Computed values

According to r²SCAN, ZrWSn2S8 (C2/m) has a mean distance from the W site to its 6 nearest neighbours of 2.416 Å.
According to GGA-PBEsol, orthorhombic MnFe6Al5 (Cmmm) (biaxial ε∥ = -1%, (001) plane) has a density of states within about 0.4 eV of the Fermi level of 1.202 states/eV per atom, a spin polarisation near the Fermi level of -17.77 %, a largest spin moment on one atom of 1.813 μB, an energy relative to the unstrained cell of 2.338 meV/atom and a mean in-plane stress, positive in tension of -3.120 GPa.
At the HSE06+D3 level, GeBrF3 (Cmc21) shows a computed least direct gap of 5.56 eV, a computed band gap with spin-orbit coupling of 5.42 eV, a density of 3.20 g/cm³ and an energy above competing phases of 15 meV/atom.
According to GGA-PBEsol, RbKCsP (P63mc) has a volume of 39.8 Å³/atom.
At the r2SCAN + SOC level, Hf5MnCo4 (P4/mmm) shows an orbital moments (spins along c, Mn) of -0.004 μB and an orbital moments (spins along a, Mn) of 0.003 μB.
At the r²SCAN level, LiCd4F10 (C2/m) shows an energy above hull of 34 meV/atom, a cohesive energy of 3.36 eV/atom and a density of 5.78 g/cm³.
At the r²SCAN level, Ga2Al4P5As (Cm) (+1% biaxial strain in the (001) plane) shows a lattice constant a of 13.02 Å, a lattice constant b of 3.929 Å, a lattice constant c of 10.92 Å, a density of 3.138 g/cm³, a mean distance to the nearest neighbour of 2.379 Å and a shortest distance from Ga to its first shell of neighbours of 2.363 Å.
At the r²SCAN level, hexagonal V4SiC2P (P-6m2) shows a colour CIELAB (L*) of 76, a colour CIELAB (a*) of 1, a colour CIELAB (b*) of 7 and a colour CIELAB (C*) of 7.
At the HSE06+D3 level, rhombohedral Bi2Sb2STe5 (R3m) shows a computed smallest direct gap of 0.764 eV.
According to PET-OMat-S (machine-learned potential), rhombohedral KScTe2 (R-3m) (lattice fixed to that of RbScTe2) has an elastic constant C44 of 13.08 GPa, a Poisson's ratio (Hill average) of 0.226, a longitudinal speed of sound in a polycrystal of 3.291 km/s, a transverse speed of sound in a polycrystal of 1.958 km/s and an elastic Debye temperature of 197.7 K.
At the r2SCAN+rVV10 with HSE06 band edges level, hexagonal WS2(0001)/tetragonal CuGaSe2(101) shows a valence offset (film less substrate) of 0.268 eV and a conduction offset (film less substrate) of 0.408 eV.
According to MACE-MPA-0 (machine-learned potential), triclinic SrAs2S4 (P1) has a volume of 27.4 Å³/atom.
According to r2SCAN+rVV10, Li4ZnP2 (R3m) has a formation energy of -0.70 eV/atom.
At the r2SCAN + SOC level, double perovskite Pb2MgTeO6 (R-3) shows a valence spin splitting of 0.00 meV, a valence spin splitting coefficient α of 0.00 eV Å, a conduction spin splitting of 0.00 meV and a conduction spin splitting coefficient α of 0.00 eV Å.
At the r²SCAN level, monoclinic Rb2AgHg (P21/m) shows a permittivity at 633 nm (ε1) of 1.8 and a permittivity at 633 nm (ε2) of 9.9.
According to PET-MAD-S 1.6 (machine-learned potential), tetragonal lithium gallium disulfide (I-42d) (remark: without LO-TO splitting) has a highest zone-center phonon of 377 cm-1.
According to LDA, monoclinic Sr2AgAuO4 (C2/m) (biaxial ε∥ = +1%, (100) plane) (remark: without LO-TO splitting) has a highest zone-center phonon of 560 cm-1.
According to r2SCAN+U, orthorhombic BaGd2NiO5 (Immm) has a quadrupole coupling size (Gd) of 425 MHz, a highest NQR line (Gd) of 220 MHz, a field gradient Vzz (Ni) of -12.4 ×10²¹ V/m², a field gradient's asymmetry (Ni) of 0.05, a quadrupole coupling size (Ni) of 48.7 MHz and a highest NQR line (Ni) of 24.3 MHz.
According to r2SCAN+rVV10, tetragonal Fr3RbS2 (P-4m2) has a computed least direct gap of 1.74 eV, a computed band gap with spin-orbit coupling of 1.58 eV and a computed least direct gap with spin-orbit coupling of 1.65 eV.
According to PET-OMat-S (machine-learned potential), cubic Sc6MgZnO2 (Fm-3m) (biaxial ε∥ = +1.6%, (110) plane) has an energy relative to the unstrained cell of 5.400 meV/atom and a mean in-plane stress, positive in tension of 3.021 GPa.
At the N12 level, orthorhombic CaHg3STe3 (Amm2) shows a computed band gap of 0.00 eV.
According to r²SCAN, Sc2BiS (R-3m) has a bulk modulus of 80 GPa.
According to r²SCAN, SbAlF6 (R-3) has a formation energy of -3.07 eV/atom.
According to rVV10, a sheet of niobium(IV) sulfide (remark: without LO-TO splitting) has a highest zone-center phonon of 380 cm-1.
According to PBEsol+DMFT, trigonal BaInFeF6 (P3m1) has a largest lasting moment of a d shell in the paramagnet of 4.827 μB and a largest instantaneous moment of a d shell of 4.843 μB.
At the the study of a defect (r2SCAN+rVV10, against HSE06's band edges) level, the Ni interstitial in monoclinic SiTeS (P21/c) shows a defect's formation energy in mid-gap, under the growth that favours it of 1.05 eV and an interstitial's formation energy in mid-gap, from its element of 0.32 eV.
At the r²SCAN level, Co3Te8 (R-3) shows a magnetisation of 0.044 T and a spin polarisation at Fermi level of 88 %.
At the r²SCAN level, tetragonal Sc4AuZn3 (P4/mmm) shows a resistivity times mean free path along worst axis of 17.3 ×10⁻¹⁶ Ω m².
At the r²SCAN level, alpha-trisilicon tetranitride shows a magnetic moment of 0.00 μB/atom.
According to r2SCAN+rVV10, melt-quenched amorphous B44C56 (2.977 g/cm3) (remark: a learned potential made the glass; the glass is under strong stress) has a Cahill-Pohl minimum thermal conductivity at 300 K of 1.9 W/(m K), a Cahill-Pohl minimum thermal conductivity at high temperature of 5.1 W/(m K), a longitudinal speed of sound of 14.6 km/s and a transverse speed of sound of 8.51 km/s.
At the r2SCAN+rVV10 level, fluorite-type PtIn2(110)/cubic ZnS(110) shows a shortest distance across of 2.48 Å and an interface dipole of -0.311 eV.
According to r²SCAN, V5C2 (C2/c) has a computed band gap of 0.00 eV.